| crystal | symmetry | method | volume of the unit cell (Z = 2) [Å³] |
|---|---|---|---|
| Hf3B2 | P4/mbm | DFT-PBEsol | 141.7 |